Calculated properties

Ni$_{4}$Cu$_{3}$ [I4/mmm] (keeping the Zn$_{4}$Cu$_{3}$ lattice) was studied in PBEsol+DMFT, where its electronic specific-heat coefficient γ equals 70.14 mJ/(mol K²).
ordered Y$_{2}$Te$_{0.5}$Se$_{2.5}$ [C2/m] was studied in r2SCAN+rVV10, where its C$_{v}$(50 K) equals 49.0 J/(mol K), its C$_{v}$(100 K) equals 91.5 J/(mol K), its C$_{v}$(200 K) equals 114.5 J/(mol K), its C$_{v}$(298 K) equals 120.0 J/(mol K), its C$_{v}$(600 K) equals 123.5 J/(mol K) and its C$_{v}$(1000 K) equals 124.5 J/(mol K).
Within r2SCAN+rVV10, RbPaSe2 [R-3m] is found to have an E$_{hull}$ of 33 meV per atom, a cohesive energy per atom of 4.81 eV atom⁻¹, a density of states at the Fermi level of 0.43 per eV per atom, a bare electronic specific heat coefficient γ of 4.08 mJ/(mol K²), a crystallographic density D$_{x}$ of 6.47 g/cm³ and a formation energy E$_{f}$ calculated with spin–orbit coupling (SOC) of -1.531 eV atom⁻¹.
Within r²SCAN, Y2Ru2Zn [C2/c] is found to have an E$_{hull}$ of 43 meV per atom, a cohesive energy per atom of 4.79 eV atom⁻¹, a density of states at the Fermi level of 0.62 per eV per atom, a bare electronic specific heat coefficient γ of 7.35 mJ/(mol K²) and a crystallographic density D$_{x}$ of 7.39 g/cm³.
Within r²SCAN, CaMg$_{5}$Se$_{6}$ [C2/m] is found to have a 50 K vibrational entropy of 34 J/(mol K), a 100 K vibrational entropy of 131 J/(mol K), a 200 K vibrational entropy of 293 J/(mol K), a 298 K vibrational entropy of 403 J/(mol K), a 600 K vibrational entropy of 606 J/(mol K) and a 1000 K vibrational entropy of 757 J/(mol K).
Within r²SCAN, PtAg$_{3}$Zn$_{4}$ [P4/mmm] is found to have an E$_{hull}$ of 57 meV per atom, a cohesive energy per atom of 2.70 eV atom⁻¹, a density of states at the Fermi level of 0.24 per eV per atom, a bare electronic specific heat coefficient γ of 4.48 mJ/(mol K²), a crystallographic density D$_{x}$ of 10.66 g/cm³ and a formation energy E$_{f}$ calculated with spin–orbit coupling (SOC) of -0.171 eV atom⁻¹.
Within r²SCAN, ordered Sn$_{0.25}$Ge$_{0.75}$O$_{2}$ [Immm] is found to have a 50 K vibrational entropy of 1.5 J/(mol K), a 100 K vibrational entropy of 7.8 J/(mol K), a 200 K vibrational entropy of 26.4 J/(mol K), a 298 K vibrational entropy of 44.7 J/(mol K), a 600 K vibrational entropy of 87.3 J/(mol K) and a 1000 K vibrational entropy of 123.0 J/(mol K).
Rh$_{3}$Pd$_{2}$Ga$_{3}$ [Immm] was studied in r²SCAN, where its E$_{hull}$ equals 44 meV per atom, its cohesive energy per atom equals 4.69 eV atom⁻¹, its density of states at the Fermi level equals 0.64 per eV per atom, its bare electronic specific heat coefficient γ equals 12.08 mJ/(mol K²) and its crystallographic density D$_{x}$ equals 10.85 g/cm³.
Cu$_{5}$Au$_{2}$Si [I4/mmm] was studied in r²SCAN, where its E$_{hull}$ equals 36 meV per atom, its cohesive energy per atom equals 3.91 eV atom⁻¹, its density of states at the Fermi level equals 0.28 per eV per atom, its bare electronic specific heat coefficient γ equals 5.20 mJ/(mol K²), its crystallographic density D$_{x}$ equals 11.71 g/cm³ and its formation energy E$_{f}$ calculated with spin–orbit coupling (SOC) equals -0.037 eV atom⁻¹.
VHfCN [P4/nmm] was studied in PBEsol+DMFT, where its electronic specific-heat coefficient γ equals 4.960 mJ/(mol K²).
Ca$_{5}$Ni$_{9}$P$_{7}$ [P$\bar{6}$] was studied in r²SCAN, where its E$_{hull}$ equals 75 meV per atom, its cohesive energy per atom equals 4.46 eV atom⁻¹, its density of states at the Fermi level equals 0.60 per eV per atom, its bare electronic specific heat coefficient γ equals 29.4 mJ/(mol K²) and its crystallographic density D$_{x}$ equals 4.85 g/cm³.
ordered In$_{0.875}$Al$_{0.125}$P [F$\bar{4}$3m] was studied in r2SCAN+rVV10, where its 50 K vibrational entropy equals 8.0 J/(mol K), its 100 K vibrational entropy equals 21.0 J/(mol K), its 200 K vibrational entropy equals 43.6 J/(mol K), its 298 K vibrational entropy equals 60.6 J/(mol K), its 600 K vibrational entropy equals 93.2 J/(mol K) and its 1000 K vibrational entropy equals 118.2 J/(mol K).
LiEu$_{2}$RhN$_{2}$ [Pmmm] was studied in r²SCAN, where its E$_{hull}$ equals 0.0 meV per atom, its cohesive energy per atom equals 4.30 eV atom⁻¹, its density of states at the Fermi level equals 0.92 per eV per atom, its bare electronic specific heat coefficient γ equals 12.96 mJ/(mol K²) and its crystallographic density D$_{x}$ equals 7.18 g/cm³.
Ca$_{3}$NbN$_{3}$ [Cmcm] was studied in r²SCAN, where its C$_{v}$(50 K) equals 21.0 J/(mol K), its C$_{v}$(100 K) equals 69.3 J/(mol K), its C$_{v}$(200 K) equals 121.8 J/(mol K), its C$_{v}$(298 K) equals 144.2 J/(mol K), its C$_{v}$(600 K) equals 165.2 J/(mol K) and its C$_{v}$(1000 K) equals 170.8 J/(mol K).
Experiment gives ZrS2 (P-3m1) a linear thermal expansion coefficient of 11.7 10⁻⁶/K (300 to 1273 K), a heat capacity of 68.8 J/(mol K) (298 K) and a standard entropy of 18.7 cal/(mol K) (298 K). Within LDA, ZrS$_{2}$ (zirconium(IV) sulfide) [Fd$\bar{3}$m] is found to have a linear CTE α$_{avg}$ (300 K) of 9.848 ppm/°C, a Grüneisen parameter at 300 K of 0.776, a C$_{p}$ at 300 K of 67.95 J/(mol K) and an entropy at 298.15 K of 84.27 J/(mol K).
Within r²SCAN, GdYbCd2 [Fm-3m] is found to have an E$_{hull}$ of 5 meV per atom, a cohesive energy per atom of 2.43 eV atom⁻¹, a density of states at the Fermi level of 0.80 per eV per atom, a bare electronic specific heat coefficient γ of 7.56 mJ/(mol K²), a crystallographic density D$_{x}$ of 8.71 g/cm³ and a formation energy E$_{f}$ calculated with spin–orbit coupling (SOC) of -0.385 eV atom⁻¹.
Sr$_{2}$AgGe [Fm$\bar{3}$m] was studied in r²SCAN, where its E$_{hull}$ equals 84 meV per atom, its cohesive energy per atom equals 3.03 eV atom⁻¹, its density of states at the Fermi level equals 0.60 per eV per atom, its bare electronic specific heat coefficient γ equals 5.68 mJ/(mol K²) and its crystallographic density D$_{x}$ equals 5.18 g/cm³.
Within PBEsol+DMFT, YNiO$_{2}$ [P4/mmm] (keeping the LaNiO$_{2}$ lattice) is found to have an electronic specific-heat coefficient γ of 28.612 mJ/(mol K²).
Ir$_{4}$Ni(100) surface [I4/m] (6.0 Å slab) was studied in PBEsol+DMFT, where its electronic specific-heat coefficient γ equals 18.495 mJ/(mol K²).
Sr$_{2}$Pd$_{4}$Sn$_{3}$Bi [P$\bar{4}$m2] was studied in r²SCAN, where its E$_{hull}$ equals 26 meV per atom, its cohesive energy per atom equals 3.91 eV atom⁻¹, its density of states at the Fermi level equals 0.48 per eV per atom, its bare electronic specific heat coefficient γ equals 11.2 mJ/(mol K²), its crystallographic density D$_{x}$ equals 8.08 g/cm³ and its formation energy E$_{f}$ calculated with spin–orbit coupling (SOC) equals -0.695 eV atom⁻¹.
Within r²SCAN, Y$_{3}$Zr$_{3}$NiTe$_{2}$ [P$\bar{6}$2m] is found to have an E$_{hull}$ of 57 meV per atom, a cohesive energy per atom of 5.05 eV atom⁻¹, a density of states at the Fermi level of 0.66 per eV per atom, a bare electronic specific heat coefficient γ of 14.13 mJ/(mol K²), a crystallographic density D$_{x}$ of 6.52 g/cm³ and a formation energy E$_{f}$ calculated with spin–orbit coupling (SOC) of -0.754 eV atom⁻¹.
Within r²SCAN, CrZn$_{2}$Al [P4/mmm] is found to have an E$_{hull}$ of 41 meV per atom, a cohesive energy per atom of 2.59 eV atom⁻¹, a density of states at the Fermi level of 0.28 per eV per atom, a bare electronic specific heat coefficient γ of 2.64 mJ/(mol K²) and a crystallographic density D$_{x}$ of 6.15 g/cm³.
Within r²SCAN, Ba$_{7}$Pt$_{2}$Au$_{2}$In [I4/mmm] is found to have an E$_{hull}$ of 87 meV per atom, a cohesive energy per atom of 3.54 eV atom⁻¹, a density of states at the Fermi level of 0.72 per eV per atom, a bare electronic specific heat coefficient γ of 20.3 mJ/(mol K²), a crystallographic density D$_{x}$ of 6.08 g/cm³ and a formation energy E$_{f}$ calculated with spin–orbit coupling (SOC) of -0.604 eV atom⁻¹.
Co$_{2}$RhSi$_{2}$ [P4/mbm] was studied in r²SCAN, where its E$_{hull}$ equals 129 meV per atom, its cohesive energy per atom equals 5.26 eV atom⁻¹, its density of states at the Fermi level equals 0.64 per eV per atom, its bare electronic specific heat coefficient γ equals 7.50 mJ/(mol K²) and its crystallographic density D$_{x}$ equals 8.11 g/cm³.